- Rb₂PdCr₂Se₄ (Fmmm): r²SCAN+rVV10 volume of the conventional unit cell (Z = 4) 963.7 Å³
- GaSc3N4 (P4/mmm): PBE conventional cell volume 89.47 Å³, number of formula units Z 1
- AgAl₂Se₄ (P4̄2m): LDA unit cell volume 166.7 Å³, number of atoms in the cell 7
- KNaSi2O5 (P21/c): r²SCAN+rVV10 conventional cell volume 477.0 Å³, number of atoms in the cell 36
- CaInAlCl5F (P1): PBEsol conventional cell volume (Z = 1) 228.8 Å³
- InBN₂ (I4̄2d): r²SCAN unit-cell volume 153.8 Å³, number of atoms in the cell 16, volume per atom 9.610 Å³
- Pb₅Mg₂Se₂Te₅ (R3m): PBEsol cell volume V (hexagonal axes) 1249 Å³, number of formula units Z 3
- CaAs₂ (Pnma): PBEsol cell volume 265.0 Å³, number of atoms in the cell 12
- Ce3(BO3)2Cl3 (P63/m): r²SCAN+U unit cell volume 430.1 Å³, number of formula units Z 2, volume per atom 15.36 Å³
- KBiTi₂O₆ (P4mm): r²SCAN volume of the unit cell (10 atoms) 127.3 Å³
- MgPt5Pd2 (I4/mmm): HSE06 cell volume 239.8 Å³, number of formula units Z 2
- Mg4Zn3CdS8 (C2): PET-MAD-S 1.6 (machine-learned potential) unit cell volume (32 atoms) 696.8 Å³
- WRh₂ (I4/mmm): MACE-MPA-0 (machine-learned potential) unit cell volume (Z = 2) 89.18 Å³, volume per atom 14.86 Å³
- RbCrSe₂ (R3̄m): r²SCAN+rVV10 unit cell volume (hexagonal axes) 292.7 Å³, number of atoms in the cell 12, volume per atom 24.39 Å³
- Ti₄MoIr₃ (Fmmm): r²SCAN conventional cell volume (Z = 4) 479.3 Å³, volume per atom 14.98 Å³
- RuBC (P21/m): MACE-MPA-0 (machine-learned potential) cell volume (12 atoms) 104.5 Å³
- Ti₂VC₂Si (P6̄m2): LDA volume of the conventional unit cell 132.1 Å³, number of formula units Z 2
- KSbP2S6 (P21): r²SCAN+rVV10 cell volume 479.2 Å³, number of atoms in the cell 20, volume per atom 23.96 Å³
- NbPtGe (Pnma): r²SCAN cell volume (Z = 4) 192.3 Å³, volume per atom 16.02 Å³
- KSnP (P3m1): r²SCAN+rVV10 unit-cell volume 87.75 Å³, number of formula units Z 1
- La₃SbBiAs (C2/c): r²SCAN cell volume V 815.3 Å³, number of atoms in the cell 24
- B2 LuZn: PBEsol+SOC unit cell volume 40.20 Å³, number of atoms in the cell 2, volume per atom 20.10 Å³
- ZrNbSe4 (P-3m1): PBE+D3(BJ) volume of the unit cell 134.0 Å³, number of formula units Z 1, volume per atom 22.33 Å³
- SnS2 (Pa-3): PBE unit-cell volume (12 atoms) 261.1 Å³
- HfSnF₆ (C2/m): r²SCAN+rVV10 unit cell volume (32 atoms) 479.0 Å³, volume per atom 14.97 Å³
- BaCr2As2 (I4/mmm): PBE unit cell volume (10 atoms) 216.2 Å³, volume per atom 21.62 Å³
- LiAsVO₄ (Cmcm): PBE+U cell volume V (Z = 4) 320.9 Å³
- GaAlO₃ (Pnma): r²SCAN cell volume 176.2 Å³, number of atoms in the cell 20
- Co₄Al₃Si (R3): PBEsol volume of the conventional unit cell (hexagonal axes) 273.8 Å³, number of formula units Z 3, volume per atom 11.41 Å³
- Ca₈Cd₃Ag (P422): r²SCAN conventional cell volume (Z = 1) 397.9 Å³
- CsCuF₃ (I4/mcm): PBEsol unit cell volume (Z = 4) 325.4 Å³
- FePtNi2 (Pmm2): PBEsol unit cell volume 144.5 Å³, number of atoms in the cell 12, volume per atom 12.04 Å³